First-principles data

ScMg3Ag2 (Pmc21) | r2SCAN meta-GGA | Sc 3d PDOS at E$_{F}$ (states/eV/Sc atom): 1.45 | Ag 4d PDOS at E$_{F}$ (states/eV/Ag atom): 0.037
CaIn (Cmmm) | r2SCAN meta-GGA | Ca 3d PDOS at E$_{F}$ (states/eV/Ca atom): 0.28 | In 5s PDOS at E$_{F}$ (states/eV/In atom): 0.048 | In 5p PDOS at E$_{F}$ (states/eV/In atom): 0.43
TlAg$_{2}$InSe$_{4}$ (I-4) | r2SCAN+rVV10 | Tl 6s PDOS at E$_{F}$ (states/eV/Tl atom): 0.00 | Tl 6p PDOS at E$_{F}$ (states/eV/Tl atom): 0.00 | Ag 4d PDOS at E$_{F}$ (states/eV/Ag atom): 0.003 | In 5s PDOS at E$_{F}$ (states/eV/In atom): 0.00 | In 5p PDOS at E$_{F}$ (states/eV/In atom): 0.00 | Se 4p PDOS at E$_{F}$ (states/eV/Se atom): 0.004
Cu$_{2}$Au$_{3}$Ga$_{2}$ (C2/m) | r2SCAN meta-GGA | Cu 3d PDOS at E$_{F}$ (states/eV/Cu atom): 0.10 | Au 5d PDOS at E$_{F}$ (states/eV/Au atom): 0.080 | Ga 4s PDOS at E$_{F}$ (states/eV/Ga atom): 0.13 | Ga 4p PDOS at E$_{F}$ (states/eV/Ga atom): 0.32
Mg$_{2}$Ir$_{2}$Si$_{3}$ (C2/m) | r2SCAN meta-GGA | Ir 5d PDOS at E$_{F}$ (states/eV/Ir atom): 0.23 | Si 3p PDOS at E$_{F}$ (states/eV/Si atom): 0.21
TaPtB (Cmcm) | r2SCAN meta-GGA | Ta 5d PDOS at E$_{F}$ (states/eV/Ta atom): 0.47 | Pt 5d PDOS at E$_{F}$ (states/eV/Pt atom): 0.24 | B 2p PDOS at E$_{F}$ (states/eV/B atom): 0.066
W$_{2}$Ru$_{6}$B (Fm-3m) | r2SCAN meta-GGA | W 5d PDOS at E$_{F}$ (states/eV/W atom): 0.26 | Ru 4d PDOS at E$_{F}$ (states/eV/Ru atom): 0.43 | B 2p PDOS at E$_{F}$ (states/eV/B atom): 0.066
Y$_{5}$PtSe$_{4}$ (I4/mmm) | r2SCAN meta-GGA | Y 4d PDOS at E$_{F}$ (states/eV/Y atom): 0.77 | Pt 5d PDOS at E$_{F}$ (states/eV/Pt atom): 0.14 | Se 4p PDOS at E$_{F}$ (states/eV/Se atom): 0.067
Sr$_{3}$Mg$_{2}$Al$_{4}$ (C2/m) | r2SCAN meta-GGA | Sr 4d PDOS at E$_{F}$ (states/eV/Sr atom): 0.49 | Al 3p PDOS at E$_{F}$ (states/eV/Al atom): 0.57
CaMgPt2P2 (Pmc21) | r2SCAN meta-GGA | Ca 3d PDOS at E$_{F}$ (states/eV/Ca atom): 0.20 | Pt 5d PDOS at E$_{F}$ (states/eV/Pt atom): 0.12 | P 3p PDOS at E$_{F}$ (states/eV/P atom): 0.17
CaZn8 (I4/mmm) | r2SCAN meta-GGA | Ca 3d PDOS at E$_{F}$ (states/eV/Ca atom): 0.53 | Zn 3d PDOS at E$_{F}$ (states/eV/Zn atom): 0.006
Ni$_{4}$CuN (C2/c) | r2SCAN meta-GGA | Ni 3d PDOS at E$_{F}$ (states/eV/Ni atom): 0.61 | Cu 3d PDOS at E$_{F}$ (states/eV/Cu atom): 0.20 | N 2p PDOS at E$_{F}$ (states/eV/N atom): 0.26
LaMgPd$_{4}$Al$_{2}$ (R-3m) | r2SCAN meta-GGA | La 5d PDOS at E$_{F}$ (states/eV/La atom): 0.88 | La 4f PDOS at E$_{F}$ (states/eV/La atom): 0.079 | Pd 4d PDOS at E$_{F}$ (states/eV/Pd atom): 0.17 | Al 3p PDOS at E$_{F}$ (states/eV/Al atom): 0.51
Co$_{2}$Ga$_{2}$Sn (P-3m1) | r2SCAN meta-GGA | Co 3d PDOS at E$_{F}$ (states/eV/Co atom): 1.02 | Ga 4s PDOS at E$_{F}$ (states/eV/Ga atom): 0.028 | Ga 4p PDOS at E$_{F}$ (states/eV/Ga atom): 0.18 | Sn 5s PDOS at E$_{F}$ (states/eV/Sn atom): 0.022 | Sn 5p PDOS at E$_{F}$ (states/eV/Sn atom): 0.17
Mg$_{2}$In$_{2}$Sn$_{3}$ (Cmmm) | r2SCAN meta-GGA | In 5s PDOS at E$_{F}$ (states/eV/In atom): 0.097 | In 5p PDOS at E$_{F}$ (states/eV/In atom): 0.42 | Sn 5s PDOS at E$_{F}$ (states/eV/Sn atom): 0.079 | Sn 5p PDOS at E$_{F}$ (states/eV/Sn atom): 0.44
HfCuAl (P-62m) | r2SCAN meta-GGA | Hf 5d PDOS at E$_{F}$ (states/eV/Hf atom): 0.52 | Cu 3d PDOS at E$_{F}$ (states/eV/Cu atom): 0.093 | Al 3p PDOS at E$_{F}$ (states/eV/Al atom): 0.16